formula; space group; method; result
K2SiSeS2; C2/m; r2SCAN+rVV10; "electron effective mass along b 0.64 m_0; conduction-band effective mass at 22° from the normal to the (001) plane 0.65 m_0; effective mass of electrons in the [10−1] direction 2.5 m_0"
CsK5O2I2; Cmmm; r2SCAN+rVV10; "electron effective mass along b 0.31 m_0; m_e* along a 0.41 m_0; effective electron mass in the c direction 0.42 m_0"
NaInSeS; I212121; r2SCAN+rVV10; "effective electron mass in the c direction 0.26 m_0; m_e* along a 0.27 m_0; electron effective mass along b 0.28 m_0"
SrAgScTe2Se; Cmcm; r2SCAN+rVV10; "m_e* along a 0.38 m_0; electron effective mass along b 0.96 m_0; effective electron mass in the c direction 1.4 m_0"
NiGa2Cl8; C2/c; r2SCAN+U+rVV10; electron effective mass along b 11 m_0
NH4FeCl4; I41/a; r2SCAN+U+rVV10; "electron eff. mass (ab plane) 42 m_0; effective electron mass in the c direction 32 m_0"
Hg3BrF; Imm2; r2SCAN+rVV10; "electron effective mass along b 0.10 m_0; effective electron mass in the c direction 0.39 m_0; m_e* along a 0.45 m_0"
Cd2Cl3F; C2/m; r2SCAN+rVV10; "electron effective mass in a direction tilted 6 degrees from the c axis 0.41 m_0; electron effective mass along b 0.42 m_0; electron eff. mass (6° off the (100) normal) 0.49 m_0"
CsY(SeO4)2; P-3; r2SCAN; "electron eff. mass (ab plane) 0.62 m_0; effective electron mass in the c direction 0.73 m_0"
Sr3WN4; Pmn21; r2SCAN; "effective electron mass in the c direction 0.73 m_0; m_e* along a 1.1 m_0; electron effective mass along b 2.2 m_0"
Zn2InVO6; C2/c; r2SCAN; "electron effective mass along b 1.3 m_0; effective electron mass at 10° to the a direction 1.4 m_0; conduction-band effective mass at 10° from the normal to the (001) plane 2.9 m_0"
SrAg2GeO4; I222; r2SCAN; "m_e* along a 0.27 m_0; electron effective mass along b 0.36 m_0; effective electron mass in the c direction 0.41 m_0"